pyrite-type OsS2 (Pa-3): calculated and measured properties

Formation energy: calculated: MACE-MPA-0 (a learned potential that was trained on PBE), at its own relaxed structure and not DFT's -0.364 eV/atom; GGA-PBE -0.37 eV/atom; BEEF-vdW, with its ensemble's spread -0.301 eV/atom; r2SCAN+D3 -0.547 eV/atom; vdW-DF-cx -0.488 eV/atom; revPBE+D3 -0.561 eV/atom; HSE -0.538 eV/atom; r²SCAN -0.496 eV/atom; B3LYP -0.432 eV/atom; HSE06+D3 -0.65 eV/atom; PET-OMATPES (a learned potential that was trained on r2SCAN), at its own relaxed structure and not DFT's -0.486 eV/atom; PBE0 -0.551 eV/atom; the RPA on formation and cohesion (on r2SCAN's orbitals) -0.45 eV/atom; GGA-PBEsol -0.507 eV/atom | measured: -147 kJ/mol, or -0.509 eV/atom (formation enthalpy); -145 kJ/mol, or -0.501 eV/atom (formation enthalpy, cubic, 298 K); -35.3 kcal/mol, or -0.51 eV/atom (formation enthalpy, 298 K); -35 kcal/mol, or -0.506 eV/atom (formation enthalpy, 298 K)
Band gap: calculated: PBE0 1.78 eV; GGA-PBE 0.00 eV; PBE0, on the r2SCAN structure 1.43 eV; WC 0.00 eV; r2SCAN-L 0.00 eV; DFT-LDA 0.00 eV; GW (G₀W₀@HSE06) 0.72 eV; revPBE+D3 0.00 eV; TASK 0.22 eV; QSGW with the vertex, on the r2SCAN structure 0.89 eV; HSE 0.77 eV; QSGW, on the r2SCAN structure 0.97 eV; r²SCAN 0.15 eV; GGA-PBEsol 0.00 eV | measured: 2.0 eV (optical gap, 298 K)
Heat capacity at 300 K: calculated: GGA-PBEsol 62.52 J/(K mol OsS2); PET-OMAD-S (machine-learned potential) 63.66 J/(K mol OsS2) | measured: 14.861 cal/(mol K) (heat capacity, 298 K)